DFT results

Formula  Symmetry  Functional  Result
KNa2PS4  I-42m  LDA  cell volume V 370.1 Å³; number of formula units Z 2
monoclinic NSSc4  C2/m, monoclinic  r²SCAN  cell volume V 221.0 Å³; number of formula units Z 2
trigonal Mo2Se2TaTe4  P3m1, trigonal  r2SCAN+rVV10  cell volume V 227.3 Å³; number of atoms in the cell 9
monoclinic AlGa3SSe4Te  Pm, monoclinic  PET-OMat-S+D3(BJ) (machine-learned potential)  cell volume V 548.3 Å³; number of formula units Z 2
tetragonal LaMg2Si2  P4/mmm, tetragonal  vdW-DF2  cell volume V 114.7 Å³; number of atoms in the cell 5
cubic Ag3Se4Ta  P-43m, cubic  r2SCAN+rVV10  cell volume V (8 atoms) 232.9 Å³
rhombohedral HfO3Sn  R-3c, rhombohedral  MS0  cell volume V (hexagonal axes, Z = 6) 404.4 Å³
trigonal Bi4GeTe7  P-3m1, trigonal  r2SCANh  cell volume V (12 atoms) 416.4 Å³
monoclinic BLiO3Sr  P21/c, monoclinic  BLYP  cell volume V 299.8 Å³; number of atoms in the cell 24
ScAuSn  P-62m  r²SCAN  cell volume V 189.9 Å³; number of formula units Z 3
orthorhombic Ac2O4Zn  Cmce, orthorhombic  r²SCAN  cell volume V (Z = 4) 419.2 Å³
tetragonal CMgScZr2  P4/mmm, tetragonal  PET-OMAD-S (machine-learned potential)  cell volume V (5 atoms) 93.69 Å³; volume per atom 18.74 Å³
hexagonal AlO9Ta3  P-6c2, hexagonal  r²SCAN  cell volume V (26 atoms) 505.4 Å³
trigonal As2Ge2Te5  P-3m1, trigonal  rev-vdW-DF2  cell volume V 247.9 Å³; number of formula units Z 1
CuPt-ordered AsIn2Sb  R3m, rhombohedral  PBE  cell volume V (hexagonal axes) 396.4 Å³; number of formula units Z 3
monoclinic Ge2PtTa2  C2/m, monoclinic  r²SCAN  cell volume V 330.8 Å³; number of formula units Z 4; volume per atom 16.54 Å³